Computed values

Crystal & Symmetry & Method & Remark & Formation enthalpy [eV/atom] & expt. \\
\hline
AgVO$_2$(SeO$_3$) & Pbcm & r²SCAN+U & - & -1.42 & - \\
W$_2$TiSiC$_4$ & P3m1 & HSE06 hybrid DFT & doubtful: it includes the strain energy of another functional's geometry & 0.23 & - \\
Mo$_6$PtAl & Pm$\bar{3}$ & PET-OMAD-S (machine-learned potential) & - & -0.22 & - \\
K2AgAuS2 & C2/m & r2SCAN meta-GGA & - & -0.85 & - \\
GdTmCu$_2$O$_4$ & P$\bar{3}$m1 & r2SCAN meta-GGA & - & -2.58 & - \\
BeZnI$_3$Br & P1 & rVV10 & - & -0.93 & - \\
ruthenium monosilicide (RuSi) & Pnma & PET-OMat-S (machine-learned potential) & - & -0.56 & RuSi (phase not stated): formation enthalpy -15.9 kcal/mol, or -0.345 eV/atom (298 K) \\
Y3Co4Al12 & P63/mmc & r2SCAN meta-GGA & - & -0.55 & - \\